Calculated properties

r2SCAN meta-GGA run on BN₄Zr₅ [Cmcm, #63] finished: unit cell volume = 495.2 Å³, number of formula units Z = 4
r2SCAN-L run on Nb₂Ru [P3̄m1, #164] finished: conventional cell volume (6 atoms) = 99.08 Å³
HSE06 hybrid DFT run on stannite Cu2ZnSiTe4 [I-42m] finished: unit cell volume (Z = 2) = 428.6 Å³
r2SCAN meta-GGA run on YIr3Ga2 [P6/mmm] finished: unit-cell volume = 102.2 Å³, number of formula units Z = 1, volume per atom = 17.03 Å³